DFT results

Q: What does DFT (r2SCAN) give for MgCd2S3 [#36]?
A: The magnetic moment per formula unit is 0.00 μB.

Q: What does r2SCAN+U give for Bi2NiCrO6 [#14]?
A: The total magnetic moment per formula unit is 4.0 μB.

Task: estimate the DFT-PBEsol result for Sc4TaNbCo6 [#139] (remark: another spin order may be lower).
Answer: net moment 3.20 μB/formula unit

Q: What does r2SCAN+rVV10 give for SrAlGe [#187]?
A: The net moment m per formula unit is 0.00 μ_B.